crystal, space group, system, theory, remark, result
TaFe3, R-3m, -, r2SCAN with spin-orbit coupling in second variation, -, r2SCAN orbital moment on the atom with the largest magnetic moment 0.055 μB
(001) MnS2Se2TiV surface, "Cm, monoclinic", "Se-terminated, with V beneath, from the bulk band edges", HSE06, -, surface electron affinity 5.21 eV
In5NiY, "P4/mmm, tetragonal", -, r2SCAN, -, real part of the dielectric constant at a wavelength of 633 nm -4.2; imaginary part of the dielectric function at 633 nm 30
monolayer Bi2Se3 on TiC(100), -, -, r2SCAN+rVV10, -, unrelaxed work of separation W_sep 0.435 J/m2; sheet-to-surface distance 3.013 Å; contact work function 4.569 eV; vacuum level change (sheet-covered minus bare surface) 0.141 eV
Au2GaZn, "C2/c, monoclinic", -, r2SCAN, -, size of the Ga NMR quadrupolar coupling C_Q 20.7 MHz; highest-frequency Ga NQR line 10.4 MHz
(120) α-beryllium bromide surface, -, "Br-terminated, with Be2Br2 beneath, from the bulk band edges", r2SCAN+rVV10, -, surface electron affinity 1.46 eV
Ba4Zr3O10, I4/mmm, "(001) surface, ending in O over Ba, from the bulk band edges", HSE06, -, surface IP 4.72 eV
Ce2KS6, "Immm, orthorhombic", -, r2SCAN+rVV10, -, Fermi-level DOS projected onto Ce 5d orbitals (per eV per Ce atom) 0.042; Fermi-level DOS projected onto Ce 4f orbitals (per eV per Ce atom) 2.24; Fermi-level DOS projected onto S 3p orbitals (per eV per S atom) 0.013
CInY2, "R-3m, rhombohedral", -, r2SCAN, -, centroid of the occupied C 2p PDOS (E_F = 0) -1.57 eV
MoNb14Ta, "P4/mmm, tetragonal", "neutral V_Nb center (site 5 of 5), relative to the pure elements, supercell of 32 atoms", SevenNet-0 (machine-learned potential), -, formation energy 2.73 eV
RbGd2CuS4, Cmcm, -, r2SCAN and PBEsol, -, static ε_r 14.7
MgSnN2, I-42d, N vacancy, r2SCAN with HSE06 band edges, -, PL band width W(300 K) for electron capture by the +2 state 0.39 eV
Br3KMn, "Pnma, orthorhombic", -, r2SCAN+U+rVV10, -, electron density-of-states effective mass 2.4 mₑ; N_c at 300 K 9.6e+19 cm⁻³; energy offset of the next same-spin conduction band 0.12 eV; hole effective mass m_p* 4.2 mₑ; DOS effective mass m*_DOS (holes) 3.9 mₑ; valence band effective density of states N_v at 300 K 1.9e+20 cm⁻³
FeMn2Sn3, "Cmmm, orthorhombic", -, PBEsol, -, K_0 126 GPa
silicon ditelluride (SiTe2), "Ibam, orthorhombic", biaxially strained by +0.75% in the (001) plane, vdW-DF-cx, -, lowest zone-centre optic mode frequency (negative when imaginary) 56.63 cm^-1
amorphous La79Zr21 oxide, -, -, r2SCAN+rVV10, a learned potential made the glass, mean Born effective charge (BEC) on lanthanum atoms 4.09 e; mean Born effective charge (BEC) on oxygen atoms -2.64 e; mean Born effective charge (BEC) on zirconium atoms 4.79 e
Sr2B6O11, P-1, -, r2SCAN, -, electronic contribution to the dielectric constant 2.45
La2PPd4Pt2, "I4/mmm, tetragonal", -, r2SCAN, -, Im ε_inter at ħω = 3 eV 14; Im ε_inter at ħω = 5 eV 8.2
Mn3Pb, "P63/mmc, hexagonal", -, HSE06, doubtful, E_form 0.12 eV/atom
Cl9Rb2Ta3, "C2/m, monoclinic", -, r2SCAN+rVV10, -, E_above_hull 0.0 meV/atom; energy of cohesion 4.56 eV/atom; density ρ 4.72 g/cm^3; SOC-corrected formation energy -1.808 eV/atom
AsIn3P2, "Immm, orthorhombic", -, LDA, -, average DOS within approximately ±0.2 eV of the Fermi level 0.555 states/eV per atom
ScSe2, "C2/m, monoclinic", -, HSE06, -, theoretical min. direct gap 1.69 eV; theoretical SOC-corrected band gap 0.88 eV
"PbSe(100)/ZnTe(100) heterojunction, coincidence cell 2", -, -, r2SCAN+rVV10, this method missed its lab check, valence-band edge of PbSe above that of ZnTe -0.27 eV; conduction-band edge of PbSe above that of ZnTe -1.67 eV
Sc4Pd2InGa, R-3m, -, r2SCAN, -, E_form -0.73 eV/atom
Cu3F3MoO3, "R3, rhombohedral", -, r2SCAN shifted to the HSE06 gap, -, long-wavelength refractive index 2.73; electronic contribution to the dielectric constant 7.46; n(589 nm) 4.06; long-wavelength refractive-index anisotropy 0.610; 589 nm birefringence 1.174; threshold energy for direct absorption of 1 per micrometer 1.92 eV
CuGa4Ir3La2, "P-4m2, tetragonal", biaxially strained by -2% in the (110) plane, PBEsol, -, theoretical band gap E_g 0.00 eV
MoTaV14, "Cmmm, orthorhombic", -, r2SCAN, -, Fermi-level DOS projected onto Ta 5d orbitals (per eV per Ta atom) 0.79; Fermi-level DOS projected onto V 3d orbitals (per eV per V atom) 1.16; Fermi-level DOS projected onto Mo 4d orbitals (per eV per Mo atom) 0.52
AsAuC2Ta4, "P-6m2, hexagonal", -, r2SCAN, -, shear elastic modulus 119 GPa; Young's modulus of elasticity 306 GPa; Poisson's ratio ν 0.28; density ρ 14.6 g/cm^3; incompressibility K 230 GPa; A^U 0.03
K3SbSe3, "P213, cubic", -, r2SCAN+rVV10, -, stiffness matrix element C11 31.3 GPa; stiffness matrix element C12 9.5 GPa; stiffness matrix element C44 8.9 GPa
Ga4SnO8, C2/m, at 600 K, r2SCAN, -, 50% thermal conductivity accumulation frequency at 100 nm grain size 106 cm^-1; 90% thermal conductivity accumulation frequency at 100 nm grain size 263 cm^-1
BaAg2GeSe2S2, C2, -, r2SCAN+rVV10, -, size of the Ge NMR quadrupolar coupling C_Q 9.99 MHz; highest-frequency Ge NQR line 1.66 MHz; electric field gradient (EFG) V_zz at selenium nuclei 28.3 ×10²¹ V/m²; selenium electric field gradient (EFG) asymmetry parameter 0.68; electric field gradient (EFG) V_zz at sulfur nuclei 12.7 ×10²¹ V/m²; sulfur electric field gradient (EFG) asymmetry parameter 0.66
Be8OSe7, "P3m1, trigonal", -, DD-RSH-CAM, -, absorption edge at α = 10 μm⁻¹ 5.481 eV; spectral reflectance at 589 nm 16.66 %; n(589 nm) 2.380; extinction coefficient k at 589 nm 0.000; n(193 nm) 3.799; extinction coefficient k at 193 nm 0.776